DFT results

According to DFT (r2SCAN), PbTi2SiO6 in P4mm has a unit-cell volume of 135.4 Å³, a number of formula units Z of 1 and a volume per atom of 13.54 Å³.

According to PET-OMat-S (machine-learned potential), beta-Li3Sb has a unit-cell volume (16 atoms) of 281.2 Å³.